Computed values

Task: estimate the r²SCAN result for Au2BiSn2 (P6_3/mmc, hexagonal).
Answer: magnetic moment per formula unit 0.00 μB

Task: estimate the GGA-PBEsol result for Ga6MoNb (P4/mmm, tetragonal).
Answer: net moment per formula unit 0.46 μB

Task: estimate the r²SCAN result for BeIr2Pt6Si3 (R3m, rhombohedral).
Answer: total spin moment 0.00 μB per formula unit

Task: estimate the r²SCAN result for Co2TiSn (P4/mmm).
Answer: net magnetic moment 0.00 μB per formula unit